Simulation summary

Calculations on Co2P5O16 (P2/c) with r2SCAN+U yield a theoretical direct band gap of 0.37 eV. With DFT-HSE06, we obtain for rubidium strontium cerium chloride (RbSrCeCl₆) (P3̄1c, #163) a theoretical direct band gap of 4.86 eV. With DFT-HSE06, we obtain for Br1 Te3 (P1̄, #2) a theoretical direct band gap of 1.35 eV, a theoretical band gap in the presence of spin-orbit coupling of 1.13 eV and a theoretical smallest same-k valence-to-conduction gap with SOC of 1.23 eV. Calculations on Cs₂NaSbCl₆ double perovskite with r2SCAN+rVV10 yield a theoretical direct band gap of 3.54 eV and a theoretical band gap in the presence of spin-orbit coupling of 3.26 eV. With DFT-HSE06, we obtain for calcium cobalt fluoride (CaCoF₄) (I4/mcm, #140) a theoretical direct band gap of 5.34 eV. With DFT-HSE06, we obtain for NiSe3O9 (Cc) a theoretical direct band gap of 4.26 eV. With DFT-r2SCAN, we obtain for ordered Mg₂Sn₀.₅Ge₀.₅ (R3̄m, #166) a theoretical direct band gap of 0.68 eV and a theoretical band gap in the presence of spin-orbit coupling of 0.07 eV. Calculations on Br2 Ge1 I1 Tl1 (Cm, #8) with DFT-HSE06 yield a theoretical direct band gap of 1.08 eV, a theoretical band gap in the presence of spin-orbit coupling of 1.00 eV and a theoretical smallest same-k valence-to-conduction gap with SOC of 1.02 eV.